Crystal & Space group & Method & Density [g/cm³] & Energy above competing phases [meV/atom] \\
\hline
Pr$_{3}$Re$_{2}$O$_{9}$ & No. 2 & r2SCAN & 8.17 & -5 \\